Simulation summary

Within r²SCAN+rVV10, a-La–Al–O–N (25.8 at.% La, 15.8 at.% Al, 50.2 at.% O and 8.2 at.% N) (remark: a learned potential made the glass) is found to have a mass density (ρ) of 5.371 g/cc, a Young modulus of 91.161 GPa, an avg. CN of cations of 5.566, an average nearest-neighbor bond length of 2.300 Å and a formation energy per atom of -3.225 eV/atom.
triclinic ordered Pd₄AuAl₀.₅In₀.₅ (space group P1̄, No. 2) was studied in r2SCAN, where its calculated density equals 12.33 g/cc, its average nearest-neighbor distance equals 2.734 Å, its a-axis lattice constant equals 4.835 Å, its cell length b equals 6.361 Å, its c equals 6.913 Å and its average distance from In to its 12 nearest neighbors equals 2.815 Å.
Within r2SCAN, tetragonal GePRu₂Sc (space group I4mm, No. 107) is found to have a calculated density of 7.409 g/cc, an average nearest-neighbor distance of 2.456 Å, an a-axis lattice constant of 4.078 Å, a c of 9.451 Å and an average of the 18 shortest interatomic distances from the Sc site of 3.167 Å.